CrSe2 (space group P63/mmc) was studied in r2SCAN+rVV10, where its conventional cell volume equals 113.9 Å³, its number of formula units Z equals 2 and its volume per atom equals 18.98 Å³. Within HSE06, Bi2O6S (space group C2/c, No. 15) is found to have a conventional cell volume (Z = 4) of 478.1 Å³. Within r2SCANh, PdHg7Ag16Ge8S32 (space group P1, No. 1) is found to have a cell volume V (Z = 1) of 1466 Å³ and a volume per atom of 22.91 Å³. Within PBE, ScAlSi2O7 (space group C2, No. 5) is found to have a cell volume of 235.8 Å³ and a number of atoms in the cell of 22.